Calculated properties

formula; space group; method; remark; result
CaYS2; C2/m; PBEsol; -; "volume of the conventional unit cell 168.7 Å³; number of atoms in the cell 8"
indium monotelluride; P63/mmc, hexagonal; r2SCAN; -; "volume of the conventional unit cell (Z = 2) 122.6 Å³; volume per atom 30.64 Å³"
CaScTl; P63/mmc, hexagonal; r2SCAN; -; "volume of the conventional unit cell 158.2 Å³; number of formula units Z 2"
In2TeS; R-3m, rhombohedral; PBEsol; -; volume of the conventional unit cell (hexagonal axes, 12 atoms) 301.6 Å³
Sm3Sc(HO2)(SeO4)4(OH)3·4H2O; P1, triclinic; r²SCAN+rVV10; -; "volume of the conventional unit cell (45 atoms) 489.6 Å³; volume per atom 10.88 Å³"
niobium disulphide; R-3m, rhombohedral; rev-vdW-DF2; -; "volume of the conventional unit cell (hexagonal axes) 177.7 Å³; number of formula units Z 3"
Ti2TaNi; P4/mmm; PBEsol; doubtful: it relaxed to a cell whose proportions differ from the given one's by over 8%; "volume of the conventional unit cell 60.41 Å³; number of formula units Z 1"
YThFe4Ge4; P4/mmm; r2SCAN; -; "volume of the conventional unit cell 173.2 Å³; number of formula units Z 1; volume per atom 17.32 Å³"
GaTe; R3m; rev-vdW-DF2; -; "volume of the conventional unit cell (hexagonal axes, 12 atoms) 368.0 Å³; volume per atom 30.67 Å³"
MnP-type platinum silicide; -; revTPSS; -; "volume of the conventional unit cell 118.4 Å³; number of atoms in the cell 8"
TiNi3; R-3m, rhombohedral; r2SCAN; -; "volume of the conventional unit cell (hexagonal axes, 36 atoms) 410.8 Å³; volume per atom 11.41 Å³"
HfZrTi2Pd4Cu4Ga4; I-42m, tetragonal; PET-MAD-S 1.6 (machine-learned potential); -; volume of the conventional unit cell (32 atoms) 476.3 Å³